Calculated properties

SrCoIrAs$_{2}$ (strontium cobalt iridium arsenide) (space group No. 119) | r2SCAN meta-GGA (remark: metallic, and in good metals electrons carry most of the heat) | bulk modulus divided by modulus of rigidity 2.41 | longitudinal elastic wave velocity (v$_{l}$) 3.80 km s⁻¹ | shear sound velocity 1.96 km s⁻¹ | mean acoustic wave velocity 2.20 km s⁻¹ | Debye temperature T$_{D}$ 243 K | minimum lattice contribution to the thermal conductivity 0.59 W/m·K
largely disordered AuTi on amorphous ZrO2 with 2 O/nm² between them | r2SCAN meta-GGA (remark: a learned potential made the glass; this method failed its lab check) | effective work function (EWF) 3.793 eV